{"formula": "monoclinic copper difluoride", "xc": "r2SCAN meta-GGA", "net moment [μB/formula unit]": 0.00}
{"formula": "rhombohedral Y₄C₂Se", "sg": "R3̄m", "xc": "vdW-DF3-opt2", "net moment [μB/formula unit]": 0.00}
{"formula": "SrRuTeO6", "sg": "P312", "xc": "r2SCAN meta-GGA", "remark": "other calculations of this phase find no net moment", "net moment [μB/formula unit]": 2.00}
{"formula": "FeCoB2", "sg": "I-4m2", "xc": "r2SCAN meta-GGA", "net moment [μB/formula unit]": 1.80}
{"formula": "BaHgTe2", "sg": "Pnma", "xc": "r2SCAN+rVV10", "net moment [μB/formula unit]": 0.00}
{"formula": "orthorhombic Sr₂MnAs₂ (strontium manganese arsenide)", "sg": "Cmc2₁", "xc": "r2SCAN+rVV10", "net moment [μB/formula unit]": 0.00}
{"formula": "AgScS2", "sg": "Fd-3m", "xc": "r2SCAN+rVV10", "net moment [μB/formula unit]": 0.00}
{"formula": "Ru7Co", "sg": "R-3m", "xc": "r2SCAN meta-GGA", "remark": "another spin order may be lower", "net moment [μB/formula unit]": 4.43}
{"formula": "hexagonal Mn₃N (manganese nitride)", "sg": "P6₃22", "xc": "HSE06 hybrid DFT", "remark": "other calculations of this phase find no net moment", "net moment [μB/formula unit]": 8.96}
{"formula": "AgCoZr2F11", "sg": "P-1", "xc": "PBE+U", "remark": "another spin order may be lower", "net moment [μB/formula unit]": 3.0}
{"formula": "MgCo2O3", "sg": "P3m1", "xc": "r2SCANh", "remark": "not the ground state", "net moment [μB/formula unit]": 6.0}
{"formula": "monoclinic Ti₄Ge₃Si", "sg": "P2₁/m", "xc": "r2SCAN meta-GGA", "net moment [μB/formula unit]": 0.00}